AlB2 (aluminum diboride) in P6/mmm, #191; CHGNet 0.3.0 (machine-learned potential); volume of the unit cell: 25.56 Å³; number of atoms in the cell: 3; volume per atom: 8.519 Å³